Computed values

Ag3SiTe4 (Pmn21)
functional: MACE-MPA-0 (machine-learned potential)
unit cell volume (16 atoms): 508.1 Å³
volume per atom: 31.76 Å³

orthorhombic TiVO4 (Pmn2_1, No. 31)
functional: hybrid DFT (HSE06)
unit cell volume (Z = 2): 132.1 Å³
volume per atom: 11.01 Å³